Calculated properties

compound & symmetry & functional & remark & formation energy referenced to the Cmcm phases of CaAuZn$_2$ and CaCdZn$_2$ [meV atom⁻¹] \\
\hline
monoclinic Zn$_4$AuCdCa$_2$ & Pm, no. 6 & AM05 & doubtful: it includes the strain energy of another functional's geometry & 9.462 \\